First-principles data

r2SCAN+U gives Ba2MnNbO6 in I4/mmm a formation energy relative to the convex hull of 1 meV atom⁻¹ and a calculated density of 6.39 g/cm^3. HSE06 hybrid DFT gives ordered Sn0.5Ge0.5Te in Pm a calculated smallest direct gap of 0.25 eV, a calculated band gap in the presence of spin-orbit coupling of 0.12 eV and a calculated smallest same-k valence-to-conduction gap with SOC of 0.12 eV.